Simulation summary

We ran DFT (r2SCAN) on Ta$_2$Nb$_5$Pd$_2$ (space group #2) and found that its spectral reflectance R(λ) at 450 nm is 57 %, its spectral reflectance R(λ) at 550 nm is 61 %, its spectral reflectance R(λ) at 633 nm is 65 % and its spectral reflectance R(λ) at 650 nm is 66 %.

We ran r²SCAN+rVV10 on Ba$_3$Hf$_2$Se$_7$ (space group #65) and found that its computed lowest direct energy gap with spin–orbit effects is 0.58 eV.

We ran r²SCAN+rVV10 on K$_2$ErSbTe$_4$ (space group #10) (remark: 4f levels left out) and found that its computed bandgap is 1.50 eV.

When hole-type charge carriers in ScInSe$_2$ (space group #166) is calculated with HSE06 + SOC, the 300 K Seebeck coefficient when doped to 1e+18 carriers per cubic centimeter is 312 μV/K, the 300 K Seebeck coefficient when doped to 1e+19 carriers per cubic centimeter is 135 μV/K and the 300 K Seebeck coefficient when doped to 1e+20 carriers per cubic centimeter is 36 μV/K.

We ran DFT (PBEsol) on the (110) surface of ScPdIn2 (space group C2/m) (6.7 Å film) and found that its electron work function is 4.06 eV.

We ran r²SCAN + SOC on hole-type charge carriers in KAg$_2$PS$_4$ (space group #121) and found that its 600 K Seebeck coefficient when doped to 1e+18 carriers per cubic centimeter is 545 μV/K, its 600 K Seebeck coefficient when doped to 1e+19 carriers per cubic centimeter is 350 μV/K, its 600 K Seebeck coefficient when doped to 1e+20 carriers per cubic centimeter is 187 μV/K and its 600 K Seebeck coefficient when doped to 1e+21 carriers per cubic centimeter is 97 μV/K.

We ran DFT (r2SCAN) on Cs$_2$Sr$_2$BiAs (space group #99) and found that its r2SCAN band gap before spin-orbit correction is 1.42 eV.

When Ti3Te (space group P21/m) is calculated with DFT (r2SCAN), the N(E$_F$) is 0.63 per eV per atom.

We ran hybrid DFT (HSE06) on a neutral vacant In site (VIn) (next to 1 As, 2 P and 1 Sb) in In$_8$P$_6$AsSb (space group #38) (32 atoms per supercell) and found that its computed occupied-unoccupied gap is 0.000 eV.

We ran DFT (r2SCAN) on La$_2$Ni$_5$Cu$_5$ (space group #47) and found that its average volume of lanthanum atoms by Bader partitioning is 20.0 Å3, its average volume of nickel atoms by Bader partitioning is 14.0 Å3 and its average volume of copper atoms by Bader partitioning is 13.1 Å3.

When monoclinic ErO(OH) is calculated with DFT (r2SCAN), the d$_{NN}$(O–H) is 0.96 Å and the d$_{NN}$(Er–O) is 2.24 Å.

When TiNiZn$_2$ (space group #216) is calculated with DFT (r2SCAN), the d$_{NN}$(Ni–Zn) is 2.57 Å, the d$_{NN}$(Ti–Ni) is 2.57 Å and the d$_{NN}$(Ti–Zn) is 2.57 Å.

We ran r²SCAN+rVV10 on BaYAuTe3 (space group Cmcm) and found that its conduction-band density-of-states effective mass is 1.0 m_e, its N$_C$ (300 K) is 2.6e+19 cm^-3, its energy separation between the two lowest conduction bands is 0.09 eV, its effective mass of holes is 0.37 m_e, its density-of-states mass m$_d$* for holes is 0.45 m_e and its N$_V$ (300 K) is 7.5e+18 cm^-3.

When BaPtZn4 (space group Pmma) is calculated with DFT (r2SCAN), the formation enthalpy is -0.39 eV per atom.

We ran DFT (PBEsol) on Nb$_4$Ni$_3$ (space group #191) (lattice fixed to that of Nb$_4$Au$_3$) and found that its N(E) within ~0.2 eV of E$_F$ is 1.293 states/eV per atom, its G$_{Hill}$ is 62.16 GPa, its Young's modulus E in the Hill approximation is 147.8 GPa, its second-order elastic constant C$_{11}$ is 156.1 GPa, its second-order elastic constant C$_{12}$ is 25.43 GPa and its second-order elastic constant C$_{13}$ is 33.84 GPa.

We ran r²SCAN+rVV10 on HgBeTe2 (space group Pmc21, no. 26) (300 K) and found that its frequency below which phonons contribute 50% of κ$_L$ in 100 nm grains is 43 1/cm and its frequency below which phonons contribute 90% of κ$_L$ in 100 nm grains is 108 1/cm.